crystal & space group & case & theory & result & experiment \\
\hline
orthorhombic Ni$_2$GaGe$_3$ & No. 20 & - & r2SCAN & elastic constant (C11) 235 GPa; elastic constant (C12) 74.5 GPa; elastic constant (C13) 83.7 GPa; elastic constant (C22) 213 GPa; elastic constant (C23) 73.9 GPa; elastic constant (C33) 235 GPa & - \\
Er2NCl3 & C2/m & - & r²SCAN+rVV10 shifted to the HSE06 gap & refractive index at 589 nm (at 26° from a) 2.01; refractive index at 589 nm (along b) 2.05; refractive index at 589 nm (at 55° from c) 2.07 & - \\
trigonal SbSeBr & No. 156 & - & r²SCAN+D3(BJ) & density 5.209 g/cm³; mean distance to the nearest neighbour 2.852 Å; lattice constant a 4.016 Å; lattice constant c 6.404 Å; mean distance from the Sb site to its 6 nearest neighbours 2.891 Å & SbSeBr (Pnma): density 5.57 g/cm³ (298 K, X-ray) \\
TiCuZnGa & Pmmm & - & r2SCAN & field gradient Vzz (Ga) 8.29 ×10²¹ V/m²; field gradient's asymmetry (Ga) 0.01; quadrupole coupling size (Ga) 34.3 MHz; highest NQR line (Ga) 17.1 MHz & - \\
hexagonal LaNiSb & No. 194 & - & r²SCAN+rVV10 & formation energy -1.0 eV per atom & - \\
Cd2Nb2O7 & Ima2 & - & r2SCAN & isochoric specific heat at 298 K 0.420 J/(g K) & - \\
triclinic C$_{17}$H$_{10}$AgF$_5$N$_4$O$_2$ & No. 2 & small hole polaron & r²SCAN+rVV10 & trapping energy 0.45 eV; level above valence band 0.94 eV; distortion energy 0.49 eV; hopping barrier 0.23 eV & - \\
tetragonal Ca$_2$La$_4$Sb$_3$N$_2$ & No. 139 & - & r²SCAN+rVV10 & bulk modulus 62 GPa & - \\